r²SCAN run on tetragonal Cs5AuCl4 (space group I4/mmm), in the Cs5AuBr4 lattice finished: lowest q = 0 optical phonon frequency ν_opt (minus sign if imaginary) = 16.07 cm^-1, direction-averaged optical dielectric constant = 2.428, long-wavelength index of refraction (isotropic average) = 1.558, optical anisotropy Δn (n_e − n_o) = -0.026
r²SCAN run on tetragonal Ca2Ni3PdGe4 (space group P-4m2) finished: ρ × λ (worst axis) = 26.9 ×10⁻¹⁶ Ω m²
r²SCAN+rVV10 run on glassy hafnium aluminum silicon zirconium oxynitride (Al/(Hf+Al+Si+Zr) = 0.29, Si/(Hf+Al+Si+Zr) = 0.17, Zr/(Hf+Al+Si+Zr) = 0.1, N/(N+O) = 0.19) (remark: a learned potential made the glass) finished: harmonic c_V at 500 K = 0.453 kJ/(kg K), harmonic c_V at 600 K = 0.474 kJ/(kg K)
r²SCAN run on Sc4Pt5Ag (space group P4/mmm) finished: width of the photon-energy range with hyperbolic dispersion = 0.00 eV, average interband dielectric loss factor ε″ over the 800–2500 nm band = 24
r²SCAN run on trigonal CaTaAsO6 (space group P-31c) finished: √⟨u_c²⟩ of Ca at 298 K = 0.076 Å, square root of the mean-square displacement (MSD) of Ca along an axis normal to c at 298 K = 0.094 Å, √⟨u_c²⟩ of Ta at 298 K = 0.103 Å, square root of the mean-square displacement (MSD) of Ta along an axis normal to c at 298 K = 0.062 Å, √⟨u_c²⟩ of As at 298 K = 0.075 Å, square root of the mean-square displacement (MSD) of As along an axis normal to c at 298 K = 0.063 Å
r²SCAN run on tetragonal YThCo4B4 (space group P4/mmm) finished: modulus of elasticity in shear = 114 GPa, tensile modulus = 278 GPa
HSE run on tetragonal Cu8SiGe3 (space group I4mm) finished: mean density of states in a window of roughly ±0.4 eV centred on E_F = 0.254 states/eV per atom
r²SCAN+rVV10 run on TlGeAsO4 (space group P21/m) finished: ⟨V_Bader⟩(Tl) = 31.4 Å3, ⟨V_Bader⟩(Ge) = 8.0 Å3, ⟨V_Bader⟩(As) = 16.6 Å3, ⟨V_Bader⟩(O) = 16.2 Å3
r²SCAN run on rhombohedral Ca3Lu4O9 (space group R3) finished: percent change in lattice parameter a per 1% change in volume = 0.33, percent change in lattice parameter c per 1% change in volume = 0.33
r²SCAN run on tetragonal Sc3RuZn2 (space group P4/mmm) finished: ε″ (interband, 0.5 eV) = 8.7, ε″ (interband, 0.75 eV) = 5.1, ε″ (interband, 1 eV) = 7.5, ε″ (interband, 1.25 eV) = 15, ε″ (interband, 1.5 eV) = 14, ε″ (interband, 2 eV) = 17
r²SCAN+rVV10 run on triclinic C15H12N2OS (space group P-1) finished: S NQCC (absolute value) = 25.3 MHz, highest NQR transition frequency for S = 13.4 MHz
r²SCAN run on stannite Cu2CdGeSe4(001) surface (space group I-42m) (remark: on (001), O next to Cu, H to Se) finished: r2SCAN E_act for H2O_ads dissociation = 1.83 eV, H2O dissociation barrier starting from the gas-phase molecule at the r2SCAN level = 1.45 eV, energy of dissociatively adsorbed H2O with adjacent fragments, using the r²SCAN functional = 1.28 eV, TS energy for H2O bond scission calculated with the r2SCAN meta-GGA = 1.45 eV
r²SCAN run on tetragonal Zr4SnGe (space group P4/mcc) finished: ω_p = 3.10 eV, rms electron group velocity at E_F = 4.07 ×10⁵ m/s, product of resistivity and mean free path = 22.8 ×10⁻¹⁶ Ω m², minimum plasma energy ħω_p = 2.50 eV, ω_p,max = 4.04 eV, figure of merit ρλ along the optimal transport axis = 14.6 ×10⁻¹⁶ Ω m²
r²SCAN+rVV10 run on monoclinic PdGeTe4 (space group P2/m) finished: energy barrier for interlayer sliding = 9.35 meV/Å², interlayer slip barrier (harder-to-shear interface if there are two) = 9.35 meV/Å²
HSE run on anatase TiO2 (space group I41/amd), Al on Ti's site next to F on O's site finished: net spin moment at charge +1 = 1 Bohr magnetons, net spin moment at charge 0 = 0 Bohr magnetons
r²SCAN+rVV10 run on monolayer Sb2Te3 on NiTe2 finished: work per unit area to rigidly separate the interface = 0.316 J/m2, vertical distance between the monolayer and the surface = 3.37 Å, work function Φ of the contact = 4.65 eV, shift of the vacuum level caused by the 2D overlayer = -0.139 eV
r²SCAN+U run on trigonal AcNiOsO6 (space group P312) finished: theoretical band gap = 0.20 eV
r²SCAN run on orthorhombic Na2AcTcN4 (space group Pmn21) finished: ⟨V_Bader⟩(Na) = 9.3 Å3, ⟨V_Bader⟩(Ac) = 26.3 Å3, ⟨V_Bader⟩(Tc) = 12.4 Å3, ⟨V_Bader⟩(N) = 20.4 Å3
vdW-DF2 run on tetragonal GdAg2 (space group I4/mmm) finished: ΔH_f = -0.36 eV per atom
HSE run on CuAu-I ordered InGaAs2 (space group P-4m2), Be_Ga–C_As, long-range-ordered alloy finished: net spin moment at charge -2 = 0 Bohr magnetons
r²SCAN+rVV10 run on monoclinic C13H9BrF5N (space group Pc) finished: shortest H–N bond length = 1.05 Å, shortest C–H bond length = 1.08 Å, shortest C–F bond length = 1.33 Å, smallest carbon–carbon separation d_min = 1.38 Å, shortest H–Br bond length = 2.16 Å
r²SCAN run on orthorhombic Sr3ZnGa2 (space group Cmmm) finished: mean atoms-in-molecules (AIM) charge on Sr = 1.26 e, mean atoms-in-molecules (AIM) charge on Zn = -1.12 e, mean atoms-in-molecules (AIM) charge on Ga = -1.33 e
r²SCAN run on monoclinic LaIrPdSn2 (space group P21/m) finished: D(E_F) = 0.55 per eV per atom
r²SCAN run on rhombohedral B13C2 finished: per-axis rms displacement of B atoms from equilibrium at 0 K = 0.052 Å, per-axis rms displacement of C atoms from equilibrium at 0 K = 0.047 Å
r²SCAN run on tetragonal PdSO4 (space group P42/m) finished: per-axis rms displacement of Pd atoms from equilibrium at 0 K = 0.037 Å, per-axis rms displacement of S atoms from equilibrium at 0 K = 0.042 Å, per-axis rms displacement of O atoms from equilibrium at 0 K = 0.059 Å
r²SCAN+rVV10 run on monoclinic La4SiSeS2 (space group P2/m) finished: ω_p = 3.71 eV, rms electron group velocity at E_F = 6.10 ×10⁵ m/s, product of resistivity and mean free path = 22.5 ×10⁻¹⁶ Ω m², minimum plasma energy ħω_p = 3.57 eV, ω_p,max = 3.96 eV, figure of merit ρλ along the optimal transport axis = 20.5 ×10⁻¹⁶ Ω m²
r²SCAN run on orthorhombic Ti2TaPt3 (space group Imma) finished: total magnetic moment per atom = 0.19 Bohr magnetons per atom
r²SCAN + SOC run on monoclinic Sr3CeTh2N6 (space group C2/m) finished: spin-splitting energy ΔE (VB) = 0.00 meV, valence-band spin-splitting coefficient α = 0.00 eV Å, SOC-induced conduction-band spin splitting = 0.00 meV, conduction band spin splitting parameter α_c = 0.00 eV Å
r²SCAN run on tetragonal Ag4Zn2Sn (space group I4/mmm) finished: ε″ (interband, 3 eV) = 6.5, ε″ (interband, 5 eV) = 3.3
GGA-PBEsol run on monoclinic Ru2GeSi (space group P21), -1.2% (010) biaxial strain finished: strain-induced change in total energy = 3.611 meV/atom, average in-plane stress (tensile positive) = -3.538 GPa
r²SCAN run on AuF3 (space group R-3c) finished: electron occupation of the 5d subshell per gold atom = 8.7, centre of gravity of the occupied Au 5d states with respect to the top of the valence band = -3.55 eV, electron occupation of the 2p subshell per fluorine atom = 5.6, centre of gravity of the occupied F 2p states with respect to the top of the valence band = -3.80 eV
r²SCAN+rVV10 run on orthorhombic RbGd2CuSe4(011) surface (space group Cmcm), terminated by Se over Rb and Gd and, on the other side, terminated by Cu over Se and Se finished: average surface formation energy = 0.65 J/m2, E − E_VBM of occupied surface states = 0.24 eV, mean surface stress (f_xx + f_yy)/2 (tension positive) = 0.3 N/m